ordered InAs₀.₇₅P₀.₂₅ (space group P4̄3m, No. 215), (110) facet, top layer In₂AsP, then In₂As₂, from the bulk band edges by r²SCAN+rVV10 -> surface electron affinity 4.81 eV
strontium selenogallate (space group Cccm, No. 66), (001) facet, top layer a half layer of Sr, then Se, from the bulk band edges by r²SCAN+rVV10 -> surface electron affinity 2.28 eV
Ca₄PdO₆ (space group R3̄c, No. 167), (101̄1) facet, top layer Ca, then O, from the bulk band edges by DFT-HSE06 -> surface electron affinity 1.98 eV
RbW3Cl9 (space group P-3), (0001) surface, ending in Rb over 6 Cl, from the bulk band edges by r²SCAN+U -> surface electron affinity 4.29 eV
C₄H₅LiO₂ (space group C2/c, No. 15), (201̄) facet, top layer H (out of H₃CO), then HC, H, C, H₂CO (out of H₃CO) and LiC, from the bulk band edges by DFT-HSE06 -> surface electron affinity 1.89 eV
Al₃PAs₂ (space group P6₃mc, No. 186), (101̄0) facet, 10.3 Å film by DFT-r2SCAN -> surface electron affinity 3.76 eV
Cu2In2Se3S (space group C2), (110) surface, ending in Se over In, from the bulk band edges by DFT-r2SCAN -> surface electron affinity 4.98 eV
CsPbBiCl₆ (space group P312, No. 149), (112̄0) facet, 14.6 Å film by optPBE-vdW -> surface electron affinity 3.51 eV
K₅AuP₂ (space group R3̄m, No. 166), (112̄0) facet, 13.9 Å film by DFT-PBEsol -> surface electron affinity 2.21 eV
RuIn₃ (space group P4₂/mnm, No. 136), (001) facet, top layer a half layer of In, then In, from the bulk band edges by DFT-r2SCAN -> surface electron affinity 3.66 eV
strontium thioaluminate (space group Fddd, No. 70), (011) facet, top layer S, then 2 S and S, from the bulk band edges by DFT-HSE06 -> surface electron affinity 2.65 eV
cesium tetrathiotungstate (space group Pnma, No. 62), (001) facet, top layer Cs, then 2 S, from the bulk band edges by DFT-HSE06 -> surface electron affinity 2.54 eV
Ca2ScTaO6 (space group P21/m), (010) surface, ending in Ca2O2 over 2 O, from the bulk band edges by DFT-HSE06 -> surface electron affinity 0.25 eV
dicalcium aluminosilicate (space group P2₁, No. 4), (001) facet, top layer O, then CaSiO, from the bulk band edges by DFT-r2SCAN -> surface electron affinity 2.87 eV
ordered GeTe₀.₅Se₀.₅ (space group Pmc2₁, No. 26), (100) facet, top layer GeSe, then GeTe, from the bulk band edges by DFT-HSE06 -> surface electron affinity 4.28 eV
FeVMoO₇ (space group P1̄, No. 2), (100) facet, top layer O, then O and Fe, from the bulk band edges by r²SCAN+U -> surface electron affinity 5.31 eV